Ru4AlGa3 in Im-3m / r²SCAN / unit cell volume: 215.0 Å³ / number of formula units Z: 2
CsSnAsBr6 in P312 / r²SCAN+rVV10 / volume of the unit cell (9 atoms): 361.3 Å³
Mn2SnO6 in P4_2/mnm / r²SCAN+rVV10 / unit cell volume (Z = 2): 181.3 Å³
NiAs-type VS / GGA-PBE / unit cell volume: 53.20 Å³ / number of atoms in the cell: 4
SnGeO4 in F-43m / GGA-PBE / volume of the unit cell: 608.5 Å³ / number of formula units Z: 4 / volume per atom: 25.35 Å³
Ti5Pb3 in Cmmm / PET-OMat-S (machine-learned potential) / cell volume (16 atoms): 317.4 Å³ / volume per atom: 19.84 Å³
karrooite (MgTi2O5) in Cmcm / RPBE / cell volume (Z = 4): 382.4 Å³ / volume per atom: 11.95 Å³
MgIn in P-6m2 / GGA-PBE / cell volume (Z = 1): 48.75 Å³
GeSi7 in R3m / GGA-PBEsol / conventional cell volume (hexagonal axes, 24 atoms): 488.2 Å³
NaBaHfBiO6 in F-43m / CHGNet 0.3.0 (machine-learned potential) / unit cell volume (Z = 4): 593.1 Å³ / volume per atom: 14.83 Å³
wurtzite CdO / GGA-PBE / unit-cell volume: 67.31 Å³ / number of atoms in the cell: 4 / volume per atom: 16.83 Å³
dolomite-type SrB2SnO6 in R-3 / GGA-PBEsol / volume of the conventional unit cell (hexagonal axes, 30 atoms): 357.7 Å³ / volume per atom: 11.92 Å³